PET-OMat-S (machine-learned potential) gives Mo$_2$Al$_3$ [I4/mmm] a volume of the unit cell (10 atoms) of 155.2 Å³.
HSEsol gives Cu8Mg4Ge4AsTe15 [Cm] a volume of the unit cell (64 atoms) of 1743 Å³ and a volume per atom of 27.23 Å³.
r2SCAN+rVV10 gives BaTiTe$_3$ [Pnma] a volume of the unit cell of 630.0 Å³ and a number of atoms in the cell of 20.
DFT (PBEsol) gives Zn2Cd2SSeTe2 [P-4] a volume of the unit cell of 428.9 Å³ and a number of formula units Z of 2.
DFT (r2SCAN) gives MgZn3 [P63/mmc] a volume of the unit cell of 124.2 Å³ and a number of atoms in the cell of 8.
DFT (r2SCAN) gives ordered Cs$_{0.5}$Rb$_{1.5}$O [P-4m2] a volume of the unit cell (6 atoms) of 161.9 Å³.
DFT (PBEsol) predicts that Rb$_2$AgAuTe$_2$ [P-6m2] has a volume of the unit cell (Z = 1) of 198.5 Å³ and a volume per atom of 33.08 Å³.
hybrid DFT (HSE06) predicts that sinoite (Si$_2$ON$_2$) has a volume of the unit cell of 237.8 Å³, a number of atoms in the cell of 20 and a volume per atom of 11.89 Å³.
DFT (r2SCAN) gives LaRuSn [Pnma] a volume of the unit cell (Z = 4) of 278.4 Å³ and a volume per atom of 23.20 Å³.
DFT (PBEsol) predicts that V$_{12}$FeCoNi$_2$ [Fm-3] has a volume of the unit cell of 777.1 Å³ and a number of atoms in the cell of 64.
DFT (r2SCAN) gives FeNiRh4Ga2 [P4/mmm] a volume of the unit cell of 105.4 Å³, a number of formula units Z of 1 and a volume per atom of 13.18 Å³.
DFT (PBEsol) predicts that Mg$_2$AuGa$_3$ [Pmm2] has a volume of the unit cell of 107.6 Å³ and a number of formula units Z of 1.
DFT (r2SCAN) predicts that RhNi$_2$Pt$_2$ [C2/m] has a volume of the unit cell (Z = 2) of 133.7 Å³.
DFT (PBEsol) gives VPd$_2$ [Immm] a volume of the unit cell of 83.09 Å³ and a number of atoms in the cell of 6.
PBE+U gives RbMnSO$_4$ [P2$_1$/c] a volume of the unit cell of 516.6 Å³, a number of formula units Z of 4 and a volume per atom of 18.45 Å³.
MACE-MPA-0 (machine-learned potential) predicts that CsRb$_2$Ir$_3$S$_6$ [Cm] has a volume of the unit cell of 537.6 Å³ and a number of atoms in the cell of 24.
DFT (PBEsol) predicts that ZrTi$_2$NbN$_4$ [R3m] has a volume of the unit cell (hexagonal axes) of 245.4 Å³ and a number of atoms in the cell of 24.
EAM (force field) predicts that Ni$_5$Cu$_6$ [C2/m] has a volume of the unit cell of 254.2 Å³ and a number of atoms in the cell of 22.
vdW-DF2 gives Sr2ZnAl [R3m] a volume of the unit cell (hexagonal axes) of 442.8 Å³ and a number of atoms in the cell of 12.
DFT (PBEsol) predicts that NiGe$_2$ [Pnnm] has a volume of the unit cell of 90.58 Å³, a number of atoms in the cell of 6 and a volume per atom of 15.10 Å³.
r2SCAN+rVV10 gives ZnZrTe [P-3m1] a volume of the unit cell (Z = 2) of 148.0 Å³.
hybrid DFT (HSE06) predicts that La$_3$ScO$_6$ [Ia-3] has a volume of the unit cell (Z = 8) of 1322 Å³.
r2SCAN+U gives SrV$_2$O$_6$ [Pnma] a volume of the unit cell (Z = 4) of 449.6 Å³.
r2SCAN+D3(BJ) gives Ag$_2$HgSnS$_2$Se$_2$ [C2] a volume of the unit cell of 412.5 Å³ and a number of atoms in the cell of 16.